Formula	Symmetry	Functional	Remark	Result
Sc2S3	C2/c	r²SCAN + SOC	-	thermoelectric power of the undoped crystal at 900 K with density-of-states scattering -342 μV/K
half-Heusler DyNiBi	-	r²SCAN + SOC	The undoped crystal's own electrons and holes change the coefficient by 10 μV/K or more up to 10¹⁸ per cm³ at 300 K, up to 10¹⁹ at 600 K and up to 10²⁰ at 900 K, and the second set's often at heavier doping and lower temperature too. Those values, of which some even have their sign reversed, hang on the gap, and on giving electrons and holes the same relaxation time. In the DFT code and without spin-orbit coupling, HSE06 gives these bands a gap of 0.31 eV	thermoelectric power of the undoped crystal at 300 K with density-of-states scattering 400 μV/K; thermoelectric power of the undoped crystal at 600 K with density-of-states scattering 204 μV/K; thermoelectric power of the undoped crystal at 900 K with density-of-states scattering 133 μV/K
AgInHfS4	Imma	r²SCAN + SOC	The undoped crystal's own electrons and holes change the coefficient by 10 μV/K or more up to 10¹⁸ per cm³ at 900 K, and the second set's often at heavier doping and lower temperature too. Those values hang on the gap, and on giving electrons and holes the same relaxation time. r2SCAN usually makes a gap too narrow. HSE06 gives these bands a gap of 1.55 eV	thermoelectric power of the undoped crystal at 600 K with density-of-states scattering -792 μV/K; thermoelectric power of the undoped crystal at 900 K with density-of-states scattering -537 μV/K
zinc-blende ZnPo	-	HSE06 + SOC	-	thermoelectric power of the undoped crystal at 300 K with density-of-states scattering -67 μV/K; thermoelectric power of the undoped crystal at 600 K with density-of-states scattering -58 μV/K; thermoelectric power of the undoped crystal at 900 K with density-of-states scattering -53 μV/K
MgAgSb	F-43m	r²SCAN + SOC	The undoped crystal's own electrons and holes change the coefficient by 10 μV/K or more up to 10²¹ per cm³ at 300 K, up to 10²¹ at 600 K and up to 10²¹ at 900 K, and the second set's often at heavier doping and lower temperature too. Those values hang on the overlap, and on giving electrons and holes the same relaxation time. r2SCAN can close a real gap. HSE06 gives these bands no gap	thermoelectric power of the undoped crystal at 300 K with density-of-states scattering -7 μV/K; thermoelectric power of the undoped crystal at 600 K with density-of-states scattering -7 μV/K; thermoelectric power of the undoped crystal at 900 K with density-of-states scattering -6 μV/K
Cu2CdGeTeS3	Cm	r²SCAN + SOC	The undoped crystal's own electrons and holes change the coefficient by 10 μV/K or more up to 10¹⁸ per cm³ at 600 K and up to 10¹⁹ at 900 K, and the second set's often at heavier doping and lower temperature too. Those values, of which some even have their sign reversed, hang on the gap, and on giving electrons and holes the same relaxation time. r2SCAN usually makes a gap too narrow. HSE06 gives these bands a gap of 1.17 eV	thermoelectric power of the undoped crystal at 300 K with density-of-states scattering -810 μV/K; thermoelectric power of the undoped crystal at 600 K with density-of-states scattering -386 μV/K; thermoelectric power of the undoped crystal at 900 K with density-of-states scattering -243 μV/K
ordered Bi2Te2.5S0.5	Cm	HSE06 + SOC	-	thermoelectric power of the undoped crystal at 300 K with density-of-states scattering -104 μV/K; thermoelectric power of the undoped crystal at 600 K with density-of-states scattering -83 μV/K; thermoelectric power of the undoped crystal at 900 K with density-of-states scattering -77 μV/K
AgO	I41/a	HSE06 + SOC	-	thermoelectric power of the undoped crystal at 600 K with density-of-states scattering -347 μV/K; thermoelectric power of the undoped crystal at 900 K with density-of-states scattering -256 μV/K
ordered SnSe0.2S0.8	C2/m	HSE06 + SOC	-	thermoelectric power of the undoped crystal at 300 K with density-of-states scattering 22 μV/K; thermoelectric power of the undoped crystal at 600 K with density-of-states scattering 27 μV/K; thermoelectric power of the undoped crystal at 900 K with density-of-states scattering 33 μV/K
neodymium ditelluride (NdTe2)	P4/nmm	r²SCAN + SOC	The undoped crystal's own electrons and holes change the coefficient by 10 μV/K or more up to 10²⁰ per cm³ at 300 K, up to 10²¹ at 600 K and up to 10²¹ at 900 K, and the second set's often at heavier doping and lower temperature too. Those values, of which some even have their sign reversed, hang on the overlap, and on giving electrons and holes the same relaxation time. r2SCAN can close a real gap	thermoelectric power of the undoped crystal at 300 K with density-of-states scattering 9 μV/K; thermoelectric power of the undoped crystal at 600 K with density-of-states scattering 14 μV/K; thermoelectric power of the undoped crystal at 900 K with density-of-states scattering 15 μV/K
SrAg2SnSe4	I222	HSE06 + SOC	-	thermoelectric power of the undoped crystal at 300 K with density-of-states scattering -421 μV/K; thermoelectric power of the undoped crystal at 600 K with density-of-states scattering -212 μV/K; thermoelectric power of the undoped crystal at 900 K with density-of-states scattering -119 μV/K
molybdenum sulfide selenide (MoSeS)	P-6m2	r²SCAN + SOC	The undoped crystal's own electrons and holes change the coefficient by 10 μV/K or more up to 10¹⁸ per cm³ at 600 K and up to 10¹⁹ at 900 K, and the second set's often at heavier doping and lower temperature too. Those values hang on the gap, and on giving electrons and holes the same relaxation time. r2SCAN usually makes a gap too narrow. HSE06 gives these bands a gap of 0.97 eV	thermoelectric power of the undoped crystal at 900 K with density-of-states scattering -97 μV/K
hexagonal chromium disilicide	-	HSE06 + SOC	-	thermoelectric power of the undoped crystal at 900 K with density-of-states scattering 206 μV/K
silver orthosilicate (Ag4SiO4)	P42/n	r²SCAN + SOC	The undoped crystal's own electrons and holes change the coefficient by 10 μV/K or more up to 10¹⁸ per cm³ at 900 K, and the second set's often at heavier doping and lower temperature too. Those values hang on the gap, and on giving electrons and holes the same relaxation time. r2SCAN usually makes a gap too narrow. HSE06 gives these bands a gap of 1.84 eV	thermoelectric power of the undoped crystal at 600 K with density-of-states scattering -683 μV/K; thermoelectric power of the undoped crystal at 900 K with density-of-states scattering -504 μV/K
zinc-blende Ge0.5Si0.5	F-43m	r²SCAN + SOC	The undoped crystal's own electrons and holes change the coefficient by 10 μV/K or more up to 10¹⁹ per cm³ at 900 K, and the second set's often at heavier doping and lower temperature too. Those values hang on the gap, and on giving electrons and holes the same relaxation time. r2SCAN usually makes a gap too narrow. HSE06 gives these bands a gap of 1.04 eV	thermoelectric power of the undoped crystal at 600 K with density-of-states scattering 264 μV/K; thermoelectric power of the undoped crystal at 900 K with density-of-states scattering 159 μV/K
Ba3MgGe2	Ibam	HSE06 + SOC	-	thermoelectric power of the undoped crystal at 300 K with density-of-states scattering -640 μV/K; thermoelectric power of the undoped crystal at 600 K with density-of-states scattering -383 μV/K; thermoelectric power of the undoped crystal at 900 K with density-of-states scattering -260 μV/K
CaBi3O6	R-3	r²SCAN + SOC	The undoped crystal's own electrons and holes change the coefficient by 10 μV/K or more up to 10²¹ per cm³ at 300 K, up to 10²¹ at 600 K and up to 10²¹ at 900 K, and the second set's often at heavier doping and lower temperature too. Those values hang on the overlap, and on giving electrons and holes the same relaxation time. r2SCAN can close a real gap. HSE06 gives these bands no gap	thermoelectric power of the undoped crystal at 300 K with density-of-states scattering 11 μV/K; thermoelectric power of the undoped crystal at 600 K with density-of-states scattering 19 μV/K; thermoelectric power of the undoped crystal at 900 K with density-of-states scattering 23 μV/K
BaSrMgP2	Cmc21	r²SCAN + SOC	-	thermoelectric power of the undoped crystal at 900 K with density-of-states scattering -678 μV/K
MoSi2-type OsAl2	-	HSE06 + SOC	-	thermoelectric power of the undoped crystal at 600 K with density-of-states scattering 818 μV/K; thermoelectric power of the undoped crystal at 900 K with density-of-states scattering 565 μV/K
Li4Ba3Sn8	C2/m	HSE06 + SOC	-	thermoelectric power of the undoped crystal at 300 K with density-of-states scattering -7 μV/K; thermoelectric power of the undoped crystal at 600 K with density-of-states scattering -10 μV/K; thermoelectric power of the undoped crystal at 900 K with density-of-states scattering -13 μV/K
ThOs4As12	Im-3	r²SCAN + SOC	The undoped crystal's own electrons and holes change the coefficient by 10 μV/K or more up to 10¹⁸ per cm³ at 600 K and up to 10¹⁹ at 900 K, and the second set's often at heavier doping and lower temperature too. Those values hang on the gap, and on giving electrons and holes the same relaxation time. r2SCAN usually makes a gap too narrow. HSE06 gives these bands a gap of 0.65 eV	thermoelectric power of the undoped crystal at 300 K with density-of-states scattering 862 μV/K; thermoelectric power of the undoped crystal at 600 K with density-of-states scattering 424 μV/K; thermoelectric power of the undoped crystal at 900 K with density-of-states scattering 282 μV/K
SrCaMgAs2	Cmc21	HSE06 + SOC	-	thermoelectric power of the undoped crystal at 900 K with density-of-states scattering -401 μV/K